Formula  Space group  Method  Result
Ba4AuZn3  Pmm2  r²SCAN  bare Drude plasma energy 2.71 eV; lowest unscreened intraband plasma energy over electric-field directions 1.79 eV; lowest plasmon energy ħω_pl 7.91 eV; localised surface plasmon Q factor (−ε1/ε2) for 633 nm light 0.66; fraction of incident sunlight absorbed by an opaque specimen 40 %; luminous transmittance T_lum for a 10 nm thin film 43 %
InNbRh2  P4/mmm  r²SCAN  bare Drude plasma energy 5.59 eV; lowest unscreened intraband plasma energy over electric-field directions 5.29 eV; lowest plasmon energy ħω_pl 12.14 eV; localised surface plasmon Q factor (−ε1/ε2) for 633 nm light 0.01; fraction of incident sunlight absorbed by an opaque specimen 40 %; luminous transmittance T_lum for a 10 nm thin film 20 %
Pd8La2B  Amm2  r²SCAN  bare Drude plasma energy 3.27 eV; lowest unscreened intraband plasma energy over electric-field directions 2.65 eV; lowest plasmon energy ħω_pl 8.96 eV; localised surface plasmon Q factor (−ε1/ε2) for 633 nm light 0.06; fraction of incident sunlight absorbed by an opaque specimen 43 %; luminous transmittance T_lum for a 10 nm thin film 21 %
PdCaSi  P213  r²SCAN  bare Drude plasma energy 2.68 eV; lowest plasmon energy ħω_pl 12.55 eV; localised surface plasmon Q factor (−ε1/ε2) for 633 nm light 0.06; fraction of incident sunlight absorbed by an opaque specimen 44 %; luminous transmittance T_lum for a 10 nm thin film 26 %; avg. Im ε_inter for λ from 800 to 2500 nm 34
MnRuP  P-62m  r²SCAN  bare Drude plasma energy 3.03 eV; lowest unscreened intraband plasma energy over electric-field directions 2.17 eV; lowest plasmon energy ħω_pl 22.36 eV; fraction of incident sunlight absorbed by an opaque specimen 49 %; luminous transmittance T_lum for a 10 nm thin film 20 %; bandwidth of hyperbolic dispersion 0.11 eV
CuNiNb  P-6m2  r²SCAN  bare Drude plasma energy 5.84 eV; lowest unscreened intraband plasma energy over electric-field directions 5.42 eV; lowest plasmon energy ħω_pl 15.24 eV; fraction of incident sunlight absorbed by an opaque specimen 38 %; luminous transmittance T_lum for a 10 nm thin film 13 %; bandwidth of hyperbolic dispersion 0.00 eV
AgGe3Te4  Pm  r2SCAN+rVV10  bare Drude plasma energy 3.74 eV; lowest unscreened intraband plasma energy over electric-field directions 3.43 eV; lowest plasmon energy ħω_pl 16.39 eV; fraction of incident sunlight absorbed by an opaque specimen 39 %; luminous transmittance T_lum for a 10 nm thin film 12 %; bandwidth of hyperbolic dispersion 0.00 eV
Al3CuY4  P4/mmm  r²SCAN  bare Drude plasma energy 3.13 eV; lowest unscreened intraband plasma energy over electric-field directions 2.91 eV; lowest plasmon energy ħω_pl 13.20 eV; fraction of incident sunlight absorbed by an opaque specimen 44 %; luminous transmittance T_lum for a 10 nm thin film 20 %; bandwidth of hyperbolic dispersion 0.00 eV
Zr4AsN3  P63/mmc  r²SCAN  bare Drude plasma energy 2.95 eV; lowest unscreened intraband plasma energy over electric-field directions 2.79 eV; lowest plasmon energy ħω_pl 15.44 eV; localised surface plasmon Q factor (−ε1/ε2) for 633 nm light 0.74; fraction of incident sunlight absorbed by an opaque specimen 33 %; luminous transmittance T_lum for a 10 nm thin film 27 %
RuZr6N  P-1  r²SCAN  bare Drude plasma energy 2.73 eV; lowest unscreened intraband plasma energy over electric-field directions 2.48 eV; lowest plasmon energy ħω_pl 16.33 eV; fraction of incident sunlight absorbed by an opaque specimen 43 %; luminous transmittance T_lum for a 10 nm thin film 20 %; bandwidth of hyperbolic dispersion 0.00 eV
Ba2Ir3PtSb4  P-4m2  r²SCAN  bare Drude plasma energy 3.93 eV; lowest unscreened intraband plasma energy over electric-field directions 2.26 eV; lowest plasmon energy ħω_pl 12.87 eV; localised surface plasmon Q factor (−ε1/ε2) for 633 nm light 0.23; fraction of incident sunlight absorbed by an opaque specimen 45 %; luminous transmittance T_lum for a 10 nm thin film 42 %
LaCu6Au6  Immm  r²SCAN  bare Drude plasma energy 4.76 eV; lowest unscreened intraband plasma energy over electric-field directions 3.92 eV; localised surface plasmon Q factor (−ε1/ε2) for 633 nm light 0.71; fraction of incident sunlight absorbed by an opaque specimen 31 %; luminous transmittance T_lum for a 10 nm thin film 32 %; bandwidth of hyperbolic dispersion 0.00 eV
IrSr2Ge  Amm2  r²SCAN  bare Drude plasma energy 3.45 eV; lowest unscreened intraband plasma energy over electric-field directions 1.66 eV; lowest plasmon energy ħω_pl 6.98 eV; localised surface plasmon Q factor (−ε1/ε2) for 633 nm light 0.19; fraction of incident sunlight absorbed by an opaque specimen 51 %
ZnPdRhHf  I-4m2  r²SCAN  bare Drude plasma energy 5.00 eV; lowest unscreened intraband plasma energy over electric-field directions 2.88 eV; lowest plasmon energy ħω_pl 14.27 eV; fraction of incident sunlight absorbed by an opaque specimen 43 %; luminous transmittance T_lum for a 10 nm thin film 27 %; bandwidth of hyperbolic dispersion 0.24 eV
LaZnGe  P-6m2  r²SCAN  bare Drude plasma energy 3.40 eV; lowest unscreened intraband plasma energy over electric-field directions 2.95 eV; lowest plasmon energy ħω_pl 0.73 eV; interband transition threshold 0.94 eV; width of the transparent region above the plasmon frequency 0.20 eV; fraction of incident sunlight absorbed by an opaque specimen 54 %
Ga4Mg6Sr  P-6m2  r²SCAN  bare Drude plasma energy 3.98 eV; lowest unscreened intraband plasma energy over electric-field directions 3.70 eV; lowest plasmon energy ħω_pl 12.21 eV; localised surface plasmon Q factor (−ε1/ε2) for 633 nm light 0.14; fraction of incident sunlight absorbed by an opaque specimen 32 %; luminous transmittance T_lum for a 10 nm thin film 12 %
bcc Sn  Im-3m  r²SCAN  bare Drude plasma energy 11.66 eV; lowest plasmon energy ħω_pl 13.65 eV; localised surface plasmon Q factor (−ε1/ε2) for 633 nm light 1.6; fraction of incident sunlight absorbed by an opaque specimen 10 %; luminous transmittance T_lum for a 10 nm thin film 10 %; avg. Im ε_inter for λ from 800 to 2500 nm 28
Y8Ge3PTe4  R-3m  r2SCAN+rVV10  bare Drude plasma energy 2.70 eV; lowest unscreened intraband plasma energy over electric-field directions 2.47 eV; lowest plasmon energy ħω_pl 0.71 eV; width of the transparent region above the plasmon frequency 0.01 eV; fraction of incident sunlight absorbed by an opaque specimen 64 %; luminous transmittance T_lum for a 10 nm thin film 41 %
ZnRhCoV  F-43m  r²SCAN  bare Drude plasma energy 2.10 eV; lowest plasmon energy ħω_pl 15.38 eV; fraction of incident sunlight absorbed by an opaque specimen 40 %; luminous transmittance T_lum for a 10 nm thin film 10 %; avg. Im ε_inter for λ from 800 to 2500 nm 37
Ru2ErP2  I4/mmm  r²SCAN  bare Drude plasma energy 4.39 eV; lowest unscreened intraband plasma energy over electric-field directions 3.81 eV; lowest plasmon energy ħω_pl 21.06 eV; fraction of incident sunlight absorbed by an opaque specimen 49 %; luminous transmittance T_lum for a 10 nm thin film 32 %; bandwidth of hyperbolic dispersion 0.00 eV
Au4PdTi  C2/m  r²SCAN  bare Drude plasma energy 3.27 eV; lowest unscreened intraband plasma energy over electric-field directions 3.10 eV; fraction of incident sunlight absorbed by an opaque specimen 40 %; luminous transmittance T_lum for a 10 nm thin film 16 %; bandwidth of hyperbolic dispersion 0.00 eV; avg. Im ε_inter for λ from 800 to 2500 nm 43
GaMoTiC  P-6m2  r²SCAN  bare Drude plasma energy 3.48 eV; lowest unscreened intraband plasma energy over electric-field directions 2.08 eV; lowest plasmon energy ħω_pl 18.15 eV; fraction of incident sunlight absorbed by an opaque specimen 46 %; luminous transmittance T_lum for a 10 nm thin film 25 %; bandwidth of hyperbolic dispersion 0.00 eV
La4P3O4  Amm2  r²SCAN  bare Drude plasma energy 1.57 eV; lowest unscreened intraband plasma energy over electric-field directions 0.21 eV; lowest plasmon energy ħω_pl 1.12 eV; interband transition threshold 2.92 eV; width of the transparent region above the plasmon frequency 1.80 eV; fraction of incident sunlight absorbed by an opaque specimen 74 %
In4Rh2SrBa  Amm2  r²SCAN  bare Drude plasma energy 3.93 eV; lowest unscreened intraband plasma energy over electric-field directions 2.97 eV; lowest plasmon energy ħω_pl 11.05 eV; localised surface plasmon Q factor (−ε1/ε2) for 633 nm light 0.13; fraction of incident sunlight absorbed by an opaque specimen 42 %; luminous transmittance T_lum for a 10 nm thin film 34 %